Computed values

At the DFT (r2SCAN) level, NiAs-type TiS shows a volumetric mass density of 4.45 g/cm^3, an energy above the lowest-energy combination of other phases of 65 meV atom⁻¹ and a total DOS at the Fermi energy of 0.72 per eV per atom. Experimentally, it has a density of 4.57 g/cm³ (x-ray).